{"compound": "TaMn", "space_group": "Pm-3m, cubic", "method": "vdW-DF", "unit cell volume (2 atoms) [Å³]": 29.49, "volume per atom [Å³]": 14.75}